Computed values

compound  space group  method  result
Na2Al4O7  P-3, #147  r²SCAN  cell volume 133.8 Å³; number of atoms in the cell 13
Pb2IrO4  Pbam, #55  r²SCAN  cell volume 462.8 Å³; number of atoms in the cell 28; volume per atom 16.53 Å³
Ti3Co2Al  P4/mmm  GGA-PBEsol  cell volume (Z = 1) 82.54 Å³
Li2Sr8B20O36(B2O5)(OH)2  P-1, #2  r²SCAN  cell volume 798.5 Å³; number of formula units Z 1
CrBr3  R-3  r2SCANh  cell volume (hexagonal axes) 677.5 Å³; number of formula units Z 6
RuCo4Al5  Cmmm, #65  PET-OMat-S (machine-learned potential)  cell volume 240.7 Å³; number of formula units Z 2
NaBa3Cu5Ag  P21/m, #11  r²SCAN  cell volume 534.6 Å³; number of atoms in the cell 20
AlTeBr3Cl4  R3  r2SCAN+D4  cell volume (hexagonal axes) 866.2 Å³; number of atoms in the cell 27
ScCuSn  F-43m  rSCAN  cell volume (Z = 4) 237.7 Å³; volume per atom 19.81 Å³
KBiTi2O6  R3, #146  HSE06  cell volume (hexagonal axes, 30 atoms) 447.6 Å³; volume per atom 14.92 Å³
NiCu5Au4  P4/mmm, #123  r²SCAN  cell volume 137.9 Å³; number of formula units Z 1
SrHg2  P6/mmm, #191  r2SCAN+rVV10  cell volume (Z = 1) 83.25 Å³; volume per atom 27.75 Å³
Y2Ni3Si5  Ibam, #72  r²SCAN  cell volume (40 atoms) 595.2 Å³; volume per atom 14.88 Å³
Tl3Lu2Br9  P-3m1, #164  GGA-PBE  cell volume (14 atoms) 509.2 Å³
PdRu6  C2/m, #12  SG4  cell volume 189.2 Å³; number of formula units Z 2
Li2MgHfO4  Imm2, #44  r²SCAN  cell volume (Z = 2) 157.1 Å³
B2 ZrRh  -  LDA  cell volume (2 atoms) 33.77 Å³
CuAgP2N4  I-4, #82  r²SCAN  cell volume (16 atoms) 165.3 Å³; volume per atom 10.33 Å³
Al3S4  Fd-3m, #227  r²SCAN  cell volume (56 atoms) 1008 Å³
Ti5Cu3Ru2  P3m1, #156  GGA-PBEsol  cell volume 144.8 Å³; number of formula units Z 1; volume per atom 14.48 Å³
In3O2  I4/mmm, #139  GGA-PBEsol  cell volume 179.9 Å³; number of formula units Z 2
BiGaO3  P63/mmc, #194  SevenNet-0 (machine-learned potential)  cell volume 138.5 Å³; number of formula units Z 2
Tl  P63/mmc, #194  GGA-PBE  cell volume (2 atoms) 62.19 Å³; volume per atom 31.09 Å³
CsSrF3  R-3c, #167  GGA-PBE  cell volume (hexagonal axes, Z = 6) 667.4 Å³; volume per atom 22.25 Å³
cubic Ag2O  Pn-3m, #224  r²SCAN  cell volume (Z = 2) 107.4 Å³; volume per atom 17.91 Å³
C15 LaPt2  Fd-3m  LDA  cell volume 454.9 Å³; number of atoms in the cell 24
WIr2  P21/m, #11  LDA  cell volume (Z = 4) 170.4 Å³
BaIr2Sb2  I4/mmm  SCAN+rVV10  cell volume (Z = 2) 241.1 Å³
Hf3SnSe6Te2  P2/m, #10  rVV10  cell volume (12 atoms) 339.2 Å³; volume per atom 28.26 Å³
La2YC3O9F3  Amm2, #38  r2SCAN-L  cell volume 427.9 Å³; number of atoms in the cell 36
NiPtBi3  P21/m, #11  GGA-PBEsol  cell volume 228.3 Å³; number of formula units Z 2
VS2  P63mc  rev-vdW-DF2  cell volume (Z = 2) 101.4 Å³